Simulation summary

DFT-r2SCAN run on Gd₂(BO₃)F₃ (P2₁/c), gadolinium-155 Mössbauer spectra finished: ⟨δ⟩ relative to the SmPd₃ source = 0.61 mm/s